DFT results

- In5GaSe5S (Cm): PET-OMat-S+D3(BJ) (machine-learned potential) volume of the unit cell 673.7 Å³, number of formula units Z 2
- CoAl₂TeO₈ (Cmmm, #65): PET-OMat-S (machine-learned potential) volume of the unit cell (Z = 2) 233.9 Å³
- LaOs₄Sb₁₂ (Im-3, #204): PBEsol volume of the unit cell 806.1 Å³, number of atoms in the cell 34
- AlIn₃P₂As₂ (Fmm2, #42): PBEsol volume of the unit cell 810.8 Å³, number of atoms in the cell 32, volume per atom 25.34 Å³
- CsPo (Pbam, #55): PBEsol volume of the unit cell 357.6 Å³, number of atoms in the cell 8
- Sc₄SnC₂Te (P-6m2, #187): r2SCAN volume of the unit cell (Z = 1) 146.1 Å³
- In₂SiGeS₆ (Cm, #8): rVV10 volume of the unit cell (20 atoms) 461.4 Å³, volume per atom 23.07 Å³
- Cd6S5Se (P3m1): MACE-MPA-0 (machine-learned potential) volume of the unit cell 323.2 Å³, number of atoms in the cell 12